Simulation summary

Compound & Space group & Theory & Remark & Result \\
\hline
PtIrCsAs$_2$ & I$\bar{4}$m2 & r2SCAN & - & magnetic moment 0.00 μB/formula unit \\
Al$_2$Ga$_3$Sc$_3$O$_{12}$ & Ia$\bar{3}$d & r2SCAN & - & magnetic moment per formula unit 0.00 μB \\
D019 Co$_3$Cr & - & r2SCAN & - & magnetic moment 1.29 μB per formula unit \\
In4Fe3RuGa4 & Imm2 & PBEsol & another spin order may be lower & net magnetic moment 2.94 μB/formula unit \\
PtCoNb$_6$ & Pm$\bar{3}$ & r2SCAN & another spin order may be lower & net magnetic moment 0.93 μB/formula unit \\
lacunar spinel V$_4$GaSe$_8$ & F$\bar{4}$3m & rev-vdW-DF2 & - & net moment per formula unit 5.00 μB \\
CrNi6Al & P4/mmm & r2SCAN & - & magnetic moment per formula unit 1.38 μB \\
PbHgCs$_2$ & Cmcm & PBE & - & magnetic moment 0.00 μB/formula unit \\